- CuAuCs4As2 (space group C2/m, #12), external pressure of 2 GPa: PBEsol (remark: doubtful) εs 13.3
- Lu2ZnTiO6 (space group R-3): r²SCAN+D3(BJ)-ATM εs 34.1